DFT results

SnV4Te8 (tin vanadium telluride) (F-43m, no. 216) by r2SCAN + SOC -> orbital moments (spins along [1 −1 1], V) -0.025 μB
VInO2 (vanadium indium oxide) (R-3m, no. 166) by DFT (PBEsol) -> density of states within about 0.2 eV of the Fermi level 0.800 states/eV per atom, mean Fermi velocity 2.096 10⁵ m/s, spin polarisation near the Fermi level 81.73 %, largest spin moment on one atom 1.337 μB
Er2Fe6Co6P7 (erbium iron cobalt phosphide) (P-6, no. 174), (11-21) face by r2SCAN meta-GGA -> surface energy 2.01 J/m2
RbLaMgCl6 (P-31c) by r2SCAN+rVV10 shifted to the HSE06 gap -> refractive index at 589 nm (across c) 1.65, refractive index at 589 nm (along c) 1.62
Ni2HfSnO6 (nickel hafnium tin oxide) (R3, no. 146), T = 600 K by r2SCAN+U -> lattice thermal conductivity 6.2 W/(m K), isotopically pure lattice thermal conductivity 6.2 W/(m K), lattice thermal conductivity in 100 nm grains 3.9 W/(m K), lattice thermal diffusivity 1.8 mm²/s, isochoric heat capacity 3.46 MJ/(m³ K), heat capacity weighted anharmonic linewidth percent of frequency 3.5
BaSn5Te6 (barium tin telluride) (C2/m, no. 12) by r2SCAN+rVV10 -> energy above hull 41 meV/atom, cohesive energy 3.43 eV/atom, density 6.13 g/cm³, formation energy with spin-orbit coupling -0.534 eV/atom
amorphous gallium hafnium tellurium oxide (Ga/(Ga+Hf+Te) = 0.05, Hf/(Ga+Hf+Te) = 0.05) by r2SCAN with HSE06's shift (remark: a learned potential made the glass) -> calculated Tauc gap 3.473 eV, refractive index at 633 nm 2.178
Ca-La-Au compound CaLaAu2 (P2_1/m, no. 11) by r2SCAN meta-GGA -> states at the Fermi level 0.71 per eV per atom
Cs3TiBr6 (cesium titanium bromide) (C2/c, no. 15) by r2SCAN+U+rVV10 -> energy above hull 31 meV/atom, density 3.79 g/cm³
Mg-Rh-Pd compound Mg6RhPd2 (P-3m1, no. 164) by r2SCAN meta-GGA -> nearest neighbours (Mg–Rh) 2.55 Å, nearest neighbours (Mg–Pd) 2.69 Å
Cr2C (Pnnm) by r2SCAN meta-GGA -> interband ε2 (0.5 eV) 16, interband ε2 (0.75 eV) 44, interband ε2 (1 eV) 48, interband ε2 (1.25 eV) 33, interband ε2 (1.5 eV) 31, interband ε2 (2 eV) 26
Li9NS3 (Pm-3m) by r2SCAN meta-GGA -> bulk over shear modulus 1.17, longitudinal sound speed 7.86 km/s, transverse sound speed 4.97 km/s, mean sound speed 5.47 km/s, Debye temperature 698 K, minimum lattice thermal conductivity 1.8 W/(m K)
Rb2VCl5 (rubidium vanadium chloride) (Fmm2, no. 42) by r2SCAN+U+rVV10 -> Neel temperature 3.5 K, mean field temperature 4.6 K, Curie Weiss temperature -2.8 K, magnon bandwidth 1.4 meV, fastest magnon speed 0.74 km/s, slowest magnon speed 0.50 km/s
Si7Ge9 (P3m1), +2.4% uniaxial strain along [0001] by GFN1-xTB (tight binding) -> lowest optical phonon at the zone centre (negative if imaginary) 30.82 cm⁻¹
CaCuScSe3 (Cmcm) by r2SCAN shifted to the HSE06 gap -> calculated onset above band gap 0.29 eV, onset of direct absorption at 10 per μm 2.77 eV, direct absorption at 589 nm 1.6 per μm, efficiency of an ideal solar cell 0.5 μm thick by direct absorption 19.5 %
Ti-Fe-Ir-Sn compound TiFeIrSn (F-43m, no. 216) by r2SCAN meta-GGA -> absorption of a small sphere in water (400 to 700 nm) 9.9 μm²/μm³, absorption of a small sphere in water (700 to 1350 nm) 4.3 μm²/μm³
argutite (germanium(IV) oxide), substitutional nitrogen on the oxygen site adjacent to the hydrogen interstitial by r2SCAN meta-GGA (remark: N_O–H_i(+6) can rearrange into a lower defect; N_O–H_i(+6) may not be converged; the host may rearrange around N_O–H_i(+6)) -> metastable transition level above valence band (+6/+5) -0.96 eV
HgTeSe2 (C2/m, no. 12), nanosheet, 3 layers thick by HSEsol -> surface ionization energy 5.41 eV
Sr3AuIn3Ge2 (P-62m) by r2SCAN meta-GGA -> colour CIELAB (L*) 82, colour CIELAB (a*) 1, colour CIELAB (b*) 5, colour CIELAB (C*) 5
Li5MnI8 (Cmmm) by r2SCAN+U+rVV10 -> magnetisation 0.11 T, spin polarisation at Fermi level 100 %
TiGe, (001) film, about 9 Å thick by HSE06 hybrid DFT -> work function 3.91 eV
tribarium silicate (I4/mcm, no. 140) by r2SCAN meta-GGA -> elastic constant (C11) 118 GPa, elastic constant (C12) 51.8 GPa, elastic constant (C13) 68.9 GPa, elastic constant (C33) 142 GPa, elastic constant (C44) 51.1 GPa, elastic constant (C66) 40.5 GPa
Ba8Pd5Pt (I-4) by r2SCAN meta-GGA -> states at the Fermi level per eV per atom of its element (Ba 5d) 0.49, states at the Fermi level per eV per atom of its element (Pd 4d) 0.046, states at the Fermi level per eV per atom of its element (Pt 5d) 0.053
La-Os-Ir compound La3Os4Ir2 (P-3m1, no. 164) by r2SCAN+rVV10 -> energy of formation -0.27 eV/atom